compound; symmetry; functional; result
Sr5Ru3; I4/mcm; DFT-r2SCAN; "unit cell volume 985.6 Å³; number of formula units Z 4; volume per atom 30.80 Å³"
Ba3CaTeSe3; Amm2; DFT-PBEsol; "unit cell volume 548.1 Å³; number of formula units Z 2; volume per atom 34.26 Å³"
YAgTe2; P-421m; PET-OMat-S (machine-learned potential); "unit cell volume (Z = 2) 239.2 Å³; volume per atom 29.90 Å³"
InLaTe2; R3m; vdW-DF2; unit cell volume (hexagonal axes, 12 atoms) 513.7 Å³
TiFeCoGa; F-43m; MACE-MPA-0 (machine-learned potential); "unit cell volume 196.9 Å³; number of formula units Z 4"
SiP2O7NH3; P3; r2SCAN+rVV10; "unit cell volume 133.0 Å³; number of formula units Z 1"
PbAs2O6; P-31m; DFT-r2SCAN; "unit cell volume (Z = 1) 114.5 Å³; volume per atom 12.72 Å³"
B2 MgAg; Pm-3m; DFT-r2SCAN; "unit cell volume 35.93 Å³; number of atoms in the cell 2"
CePd2Zn3; P6/mmm; DFT-r2SCAN; "unit cell volume 106.3 Å³; number of atoms in the cell 6"
Co4Pd; I4/m; r2SCAN+rVV10; unit cell volume (Z = 2) 116.0 Å³
Cd5Sn3Se8; R-3m; DFT-r2SCAN; "unit cell volume (hexagonal axes) 1179 Å³; number of formula units Z 3"
FrRb2HgF6; P21/c; DFT-r2SCAN; unit cell volume (Z = 2) 443.6 Å³
CsNaNb2O6; Pm; DFT-r2SCAN; "unit cell volume 154.2 Å³; number of atoms in the cell 10; volume per atom 15.42 Å³"
Ca4N2ClI; P-6m2; DFT-r2SCAN; "unit cell volume 166.8 Å³; number of formula units Z 1; volume per atom 20.85 Å³"
CuHf4S8; F-43m; DFT-r2SCAN; "unit cell volume (Z = 4) 1100 Å³; volume per atom 21.16 Å³"
InAl2P2Sb; P3m1; PET-MAD-S 1.6 (machine-learned potential); unit cell volume (Z = 1) 150.1 Å³